Computed values

| Crystal | Space group | Theory | Remark | Result |
|---|---|---|---|---|
| HfIn₃MgO₁₂Sc₃ | No. 5 | PBE | - | cell volume 592.1 Å³; number of formula units Z 2 |
| AlLi₄Zn | No. 156 | r2SCAN | - | cell volume (Z = 1) 95.46 Å³; volume per atom 15.91 Å³ |
| Ir4SiGe | P-6m2 | r2SCAN | - | cell volume (6 atoms) 83.90 Å³; volume per atom 13.98 Å³ |
| Hf₄IrNi₃ | No. 6 | r2SCAN | - | cell volume 133.0 Å³; number of atoms in the cell 8 |
| brannerite-type MnV2O6 | C2/m | r2SCAN+U+rVV10 | - | cell volume 198.9 Å³; number of atoms in the cell 18; volume per atom 11.05 Å³ |
| LaPdSb₂ | No. 129 | r2SCAN | - | cell volume 208.3 Å³; number of atoms in the cell 8 |
| Au2ZnAl | P4/mmm | PBE | - | cell volume 75.36 Å³; number of atoms in the cell 4 |
| BBr₂O₃RbZn₂ | No. 155 | r2SCAN | - | cell volume (hexagonal axes) 634.8 Å³; number of formula units Z 3 |
| La₂Ni₉Sb | No. 65 | r2SCAN | - | cell volume 356.2 Å³; number of formula units Z 2 |
| LuNi2Si2 | I4/mmm | PET-OMat-S (machine-learned potential) | - | cell volume (10 atoms) 144.8 Å³ |
| Mg7In2 | P-31m | r2SCAN | - | cell volume 204.7 Å³; number of atoms in the cell 9; volume per atom 22.74 Å³ |
| Ra5SnI5 | C2/m | r2SCAN+rVV10 | - | cell volume (22 atoms) 1129 Å³ |
| Mg₁₂Ni₅O₂₁Ti₂ | No. 5 | r2SCAN | - | cell volume (Z = 2) 765.6 Å³; volume per atom 9.570 Å³ |
| Ag3Mo | Fm-3m | MACE-MPA-0 (machine-learned potential) | not the ground state | cell volume 284.2 Å³; number of atoms in the cell 16; volume per atom 17.76 Å³ |
| HfZrFe2Cu | Cc | PET-OMat-S (machine-learned potential) | - | cell volume (Z = 4) 309.8 Å³ |
| CsKIn2O2 | Cm | PBEsol | - | cell volume (12 atoms) 299.0 Å³ |